Crystal & Symmetry & Functional & Remark & Result \\
\hline
Zr$_{4}$BN$_{3}$ & Pm$\bar{3}$m, No. 221 & PBEsol & - & net magnetic moment 0.00 μB per formula unit \\
HfSi$_{2}$N$_{4}$ & R$\bar{3}$m, No. 166 & r²SCAN & - & total spin moment 0.00 μB/formula unit \\
Cr$_{3}$Ga$_{2}$C & P4$_{1}$32, No. 213 & PBE & another spin order may be lower & total magnetic moment 3.38 μB/formula unit \\
VMnAs & P4/nmm & PBEsol & other calculations of this phase find no net moment & total magnetic moment 2.07 μB per formula unit \\
Sr2IrTaO6 & P21/c & r²SCAN & - & magnetic moment 0.00 μB per formula unit \\
NaNb$_{4}$(PO$_{4}$)$_{6}$ & R$\bar{3}$, No. 148 & r²SCAN & - & magnetic moment per formula unit 3.00 μB \\
NbPd2 & Immm & r²SCAN & - & total magnetic moment 0.00 μB/formula unit \\
Li$_{3}$MoO$_{4}$(OH) & P$\bar{1}$, No. 2 & r²SCAN & - & total spin moment 0.00 μB/formula unit \\
CdCo$_{2}$As$_{2}$O$_{8}$ & Fddd, No. 70 & PBE+U & - & total spin moment per formula unit 0.00 μB \\
FeCl$_{2}$ (ferrous chloride) & Pnnm, No. 58 & r2SCAN+U & - & magnetic moment 0.00 μB per formula unit \\
Er8AgAl7O24 & P-1 & r2SCAN0 & 4f moments left out; the magnetic order is undecided & total magnetic moment per formula unit 2.0 μB \\
Fe2Co5Ni3 & C2/m & r²SCAN & another spin order may be lower & magnetic moment 16.31 μB per formula unit \\